When ZrKSe2 (space group R-3m) is calculated with r2SCAN, the unit cell volume (hexagonal axes, 12 atoms) is 306.0 Å³.

When CuFeSe2 (space group P-42m) is calculated with r2SCAN, the unit cell volume (8 atoms) is 166.6 Å³ and the volume per atom is 20.83 Å³.

We ran r2SCAN on Mn2IrIn (space group P4/mmm) and found that its unit cell volume is 65.72 Å³ and its number of formula units Z is 1.

When Ni4ZnO5 (space group Immm) is calculated with PBEsol, the unit cell volume is 179.3 Å³, the number of formula units Z is 2 and the volume per atom is 8.966 Å³.

When In3AlSb2Bi2 (space group Cm) is calculated with PET-OMat-S (machine-learned potential), the unit cell volume is 584.9 Å³ and the number of formula units Z is 2.

When Hf3TlC2 (space group P63/mmc) is calculated with r2SCAN+rVV10, the unit cell volume (Z = 2) is 190.0 Å³ and the volume per atom is 15.83 Å³.

We ran PET-OMAD-S (machine-learned potential) on AlGa2SbAs2 (space group I-4m2) and found that its unit cell volume (12 atoms) is 295.5 Å³.

When Rh2Ba (space group P6/mmm) is calculated with PBE, the unit cell volume (Z = 1) is 77.79 Å³.

When SiSSe (space group I-4m2) is calculated with HSE06+D3, the unit cell volume (24 atoms) is 571.6 Å³.

We ran MACE-MPA-0 (machine-learned potential) on In4Sb3Se (space group Cmmm) and found that its unit cell volume (Z = 2) is 443.3 Å³.

We ran PW91 on Ni2CoIrSi4 (space group Pm) and found that its unit cell volume (Z = 1) is 103.3 Å³.

When AlHg3La (space group I4mm) is calculated with SevenNet-l3i5 (machine-learned potential), the unit cell volume (10 atoms) is 250.9 Å³.

When CuYSe2 (space group P21/c) is calculated with PBEsol, the unit cell volume is 324.6 Å³, the number of formula units Z is 4 and the volume per atom is 20.28 Å³.

We ran PBEsol on ordered CdS0.25Se0.25Te0.5 (space group Pmm2) and found that its unit cell volume is 239.2 Å³, its number of atoms in the cell is 8 and its volume per atom is 29.90 Å³.

We ran r2SCAN+rVV10 on AuHgTlS2 (space group P2/c) and found that its unit cell volume (Z = 2) is 251.4 Å³.

We ran MACE-MPA-0 (machine-learned potential) on LuSi2TaO8 (space group I-4m2) and found that its unit cell volume (Z = 2) is 265.8 Å³.

When PdPt15Gd4 (space group P4/mmm) is calculated with PBE+U, the unit cell volume (Z = 1) is 348.4 Å³.

We ran PET-OMat-S (machine-learned potential) on AgAuNiSb (space group P3m1) and found that its unit cell volume is 74.28 Å³ and its number of atoms in the cell is 4.

When ThSbTe (space group P4/nmm) is calculated with LDA, the unit cell volume is 170.1 Å³ and the number of formula units Z is 2.

When ZrTa2Ti3 (space group P4/mmm) is calculated with MS1, the unit cell volume is 110.2 Å³ and the number of atoms in the cell is 6.

We ran r2SCAN+rVV10 on zinc-blende GaSb (space group F-43m) and found that its unit cell volume is 228.3 Å³ and its number of formula units Z is 4.

When PtZrGe (space group F-43m) is calculated with PBE, the unit cell volume (Z = 4) is 238.8 Å³ and the volume per atom is 19.90 Å³.

We ran r2SCAN+rVV10 on Cs2NiN4O12 (space group P-1) and found that its unit cell volume (Z = 2) is 570.0 Å³.

When GaNaFr2ClF5 (space group I4mm) is calculated with PBEsol, the unit cell volume is 391.7 Å³, the number of formula units Z is 2 and the volume per atom is 19.59 Å³.